M'-type YTaO$_{4}$ (-1% biaxial strain parallel to (100)) was studied in HSE06+BSE, where its binding energy of the lowest zero-momentum exciton equals 1.125 eV and its 589 nm refractive index with excitonic contributions included equals 2.193.
Within HSE06+BSE, YScC3N6 (space group Cm) is found to have a binding energy of the lowest zero-momentum exciton of 0.778 eV, a spectral position of the lowest-energy bright exciton of 2.678 eV, a reflectance (589 nm) of 16.94 % and a n(589 nm) of 2.399.
Within HSE06+BSE, AcGaF$_{6}$ (space group R$\bar{3}$m, #166) (at 12 gigapascals) is found to have a binding energy of the lowest zero-momentum exciton of 1.208 eV and a 589 nm refractive index with excitonic contributions included of 1.652.
Within HSE06+BSE, SrZn$_{2}$F$_{6}$ (space group C2/m, #12) is found to have a binding energy of the lowest zero-momentum exciton of 1.755 eV, a spectral position of the lowest-energy bright exciton of 5.733 eV and a 589 nm refractive index with excitonic contributions included of 1.509.
Within HSE06+BSE, Ag2VPO6 (space group C2/m) (+2% biaxial strain in the (010) plane) is found to have a binding energy of the lowest zero-momentum exciton of 0.917 eV and a spectral position of the lowest-energy bright exciton of 2.910 eV.
HfW$_{2}$O$_{8}$ (space group P$\bar{3}$m1, #164) (-0.8% biaxial strain parallel to (0001)) was studied in HSE06+BSE, where its binding energy of the lowest zero-momentum exciton equals 1.348 eV, its spectral position of the lowest-energy bright exciton equals 4.071 eV and its 589 nm refractive index with excitonic contributions included equals 1.982.
A two-dimensional structure of Hf$_{3}$S$_{3}$Se$_{2}$Te (space group R3, #146) (number of layers: 1) was studied in HSE06+BSE, where its binding energy of the lowest zero-momentum exciton equals 0.488 eV and its spectral position of the lowest-energy bright exciton equals 1.456 eV.
Within HSE06+BSE, Rb$_{2}$TiF$_{6}$ (space group Fm$\bar{3}$m, #225) (in the Cs$_{2}$TiF$_{6}$ lattice) is found to have a binding energy of the lowest zero-momentum exciton of 4.297 eV, a spectral position of the lowest-energy bright exciton of 3.525 eV, a reflectance (589 nm) of 3.833 % and a n(589 nm) of 1.487.
La$_{2}$CaSnO$_{6}$ (space group R$\bar{3}$, #148) was studied in HSE06+BSE (remark: doubtful), where its binding energy of the lowest zero-momentum exciton equals 0.943 eV, its spectral position of the lowest-energy bright exciton equals 5.227 eV and its 589 nm refractive index with excitonic contributions included equals 2.063.
SNF (space group P-421c) (at 2 GPa) was studied in G0W0+BSE, where its binding energy of the lowest zero-momentum exciton equals 1.355 eV, its spectral position of the lowest-energy bright exciton equals 4.673 eV, its reflectance (589 nm) equals 9.695 % and its n(589 nm) equals 1.904.
Cd$_{2}$Ti$_{2}$SnO$_{8}$ (space group C2/m, #12) was studied in HSE06+BSE, where its binding energy of the lowest zero-momentum exciton equals 0.976 eV, its spectral position of the lowest-energy bright exciton equals 3.699 eV and its 589 nm refractive index with excitonic contributions included equals 2.205.
Within HSE06+BSE, BaAl$_{2}$TiO$_{6}$ (space group R$\bar{3}$, #148) (in the BaAl$_{2}$HfO$_{6}$ lattice) is found to have a binding energy of the lowest zero-momentum exciton of 1.399 eV, a spectral position of the lowest-energy bright exciton of 3.383 eV, an energy at which optical absorption first reaches 10 per micrometre of 3.576 eV, a reflectance (589 nm) of 10.94 % and a n(589 nm) of 1.988.